| formula | symmetry | theory | remark | result |
|---|---|---|---|---|
| GeTe2Se2S6O18F6 | No. 2 | HSE06+D3 | - | volume of the unit cell 580.0 Å³; number of atoms in the cell 35 |
| K2Li(SCN)3 | No. 33 | r²SCAN | - | volume of the conventional unit cell 978.7 Å³; number of atoms in the cell 48; volume per atom 20.39 Å³ |
| In3GaO6 | No. 146 | GGA-PBEsol | - | cell volume (hexagonal axes) 357.5 Å³; number of formula units Z 3; volume per atom 11.92 Å³ |
| Sn2ZnO3 | P21/m | PBE+D3 | - | conventional cell volume 212.7 Å³; number of formula units Z 2 |
| Ta7Ga2 | I4/mmm | r²SCAN | - | cell volume 316.3 Å³; number of atoms in the cell 18; volume per atom 17.57 Å³ |
| Mg2InHf3Ir6 | Immm | PET-OMat-S (machine-learned potential) | - | unit cell volume (24 atoms) 398.7 Å³ |
| Ba8In8O19 | No. 8 | r²SCAN | - | volume of the conventional unit cell 1217 Å³; number of formula units Z 2 |
| NaAg3ZrTe4 | No. 215 | LDA | - | unit cell volume (Z = 1) 273.3 Å³ |
| Ca3CoO5 | No. 130 | r2SCAN+U | - | unit cell volume 488.9 Å³; number of formula units Z 4 |
| Rb2LiAlF6 | No. 225 | r²SCAN | - | cell volume V (40 atoms) 526.4 Å³; volume per atom 13.16 Å³ |
| Mg2CdHgSe4 | No. 121 | PET-OMat-S (machine-learned potential) | - | unit cell volume 457.3 Å³; number of formula units Z 2; volume per atom 28.58 Å³ |
| Pb7S5Se2 | No. 166 | SevenNet-l3i5 (machine-learned potential) | - | volume of the unit cell (hexagonal axes, 42 atoms) 1174 Å³ |
| AlGa | R-3m | GGA-PBEsol | - | volume of the conventional unit cell (hexagonal axes) 100.4 Å³; number of atoms in the cell 6 |
| Be3CdSe2Te2 | No. 42 | GGA-PBEsol | - | conventional cell volume (Z = 4) 700.7 Å³ |
| CsInBr2 | No. 15 | HSE | doubtful: it relaxed to a cell whose proportions differ from the given one's by over 8% | unit cell volume (16 atoms) 726.4 Å³ |
| Rb2AgNbSe4 | No. 70 | GGA-PBE | - | unit-cell volume 2196 Å³; number of formula units Z 8 |